Formula & Space group & Method & Remark & Result \\
\hline
Ni$_7$Ti$_3$ & C2/m, No. 12 & r2SCAN & - & cell volume V 235.8 Å³; number of atoms in the cell 20 \\
Sn$_2$HfS$_2$Se$_4$ & P3m1, No. 156 & vdW-DF2 & - & unit cell volume 252.2 Å³; number of atoms in the cell 9; volume per atom 28.02 Å³ \\
AlFePt$_2$ & Pmmn, No. 59 & r2SCAN & - & conventional cell volume (8 atoms) 113.8 Å³; volume per atom 14.23 Å³ \\
ScCsRb$_2$F$_6$ & I4/m, No. 87 & PET-MAD-S 1.6+D3(BJ) (machine-learned potential) & - & conventional cell volume 400.2 Å³; number of atoms in the cell 20 \\
W$_2$Mg$_3$O$_{10}$ & P-1, No. 2 & r2SCAN+U & - & unit-cell volume 338.7 Å³; number of atoms in the cell 30 \\
Cu$_2$LiPS$_4$ & I-42m, No. 121 & HSE06 & - & conventional cell volume (Z = 2) 291.0 Å³; volume per atom 18.19 Å³ \\
InAl5NAs5 & P3m1 & r2SCAN & - & unit cell volume 258.9 Å³; number of atoms in the cell 12 \\
monoclinic NbLaO$_4$ & - & MACE-MPA-0 (machine-learned potential) & - & volume of the unit cell 346.0 Å³; number of formula units Z 4 \\
MgGeCSe & Pmm2, No. 25 & r2SCAN & - & cell volume 72.25 Å³; number of formula units Z 1 \\
TiS$_2$ & P-3m1, No. 164 & LDA & - & unit-cell volume (Z = 1) 52.13 Å³; volume per atom 17.38 Å³ \\
NiS & P4$_2$/mmc, No. 131 & PBEsol & - & unit cell volume 61.08 Å³; number of formula units Z 2 \\
Cu2SnO5 & P21/c & r2SCAN+rVV10 & - & unit cell volume 341.8 Å³; number of formula units Z 4; volume per atom 10.68 Å³ \\
InTlFrCl$_3$ & Cmmm, No. 65 & PET-MAD-S 1.6 (machine-learned potential) & - & unit-cell volume 892.5 Å³; number of atoms in the cell 24 \\
orthorhombic PtSi & Pnma, No. 62 & PET-OMat-S (machine-learned potential) & - & cell volume V 122.5 Å³; number of atoms in the cell 8; volume per atom 15.31 Å³ \\
La$_2$Sb$_4$O$_8$BrCl & I4/mmm, No. 139 & HSE06 & - & cell volume 540.4 Å³; number of atoms in the cell 32 \\
Sn$_4$Ga$_3$MgSr$_2$ & P-4m2, No. 115 & r2SCAN & - & unit cell volume 268.2 Å³; number of atoms in the cell 10; volume per atom 26.82 Å³ \\
Cu$_2$Ni$_2$RhCo & Pmm2, No. 25 & PET-OMat-S (machine-learned potential) & - & unit cell volume 70.67 Å³; number of atoms in the cell 6 \\
powellite (MoCaO$_4$) & - & r2SCAN, at 300 K with vibrations & - & cell volume 315.6 Å³; number of formula units Z 4; volume per atom 13.15 Å³ \\
PdCo & Pm-3m, No. 221 & PET-OMat-S (machine-learned potential) & - & volume of the conventional unit cell (2 atoms) 26.85 Å³ \\
Ga$_3$PAs$_2$ & Imm2, No. 44 & PET-OMat-S+D3(BJ) (machine-learned potential) & - & volume of the conventional unit cell 263.6 Å³; number of formula units Z 2 \\
Zr$_3$SSe$_5$ & P3m1, No. 156 & r2SCAN+D3(BJ) & - & unit cell volume (Z = 1) 225.4 Å³ \\
InNiRuSc & F-43m, No. 216 & PET-OMat-S (machine-learned potential) & - & cell volume (Z = 4) 257.6 Å³ \\
Rh$_4$TiAl$_3$ & P4/mmm, No. 123 & PBEsol & - & unit cell volume 107.9 Å³; number of formula units Z 1; volume per atom 13.49 Å³ \\
Bi$_4$In$_3$Ag$_5$ & Pmm2, No. 25 & PBE & doubtful: it relaxed to a cell whose proportions differ from the given one's by over 8% & cell volume (12 atoms) 304.9 Å³ \\
Sc$_8$Se$_5$S & Immm, No. 71 & MACE-MPA-0 (machine-learned potential) & - & cell volume 601.4 Å³; number of formula units Z 2 \\
Zr$_4$HfThGe$_2$O$_{16}$ & P2, No. 3 & r2SCAN & - & unit-cell volume 277.9 Å³; number of formula units Z 1 \\
AuScSi & P-6m2, No. 187 & PBE & - & cell volume V (Z = 2) 107.5 Å³ \\
Ca6Mg20In3 & R-3m & r2SCAN & - & cell volume (hexagonal axes) 2261 Å³; number of atoms in the cell 87 \\
ReHf$_{15}$Mg$_{16}$B$_{64}$ & P6/mmm, No. 191 & r2SCAN & - & volume of the conventional unit cell 937.0 Å³; number of atoms in the cell 96 \\
HgCd$_2$S$_2$Te & Cm, No. 8 & r2SCAN & - & volume of the unit cell (12 atoms) 342.4 Å³; volume per atom 28.54 Å³ \\
CdErCsTe$_3$ & Cmcm, No. 63 & HSE06+D3 & - & cell volume 827.0 Å³; number of atoms in the cell 24 \\
AuPtSr$_2$ & P4/mmm, No. 123 & TM & - & cell volume V (4 atoms) 102.3 Å³ \\